Formula & Symmetry & Theory & Mean altermagnetic spin-splitting energy calculated with the HSE06 hybrid functional [eV] \\
\hline
CoSnO3 & R3c & hybrid DFT (HSE06) & 0.023 \\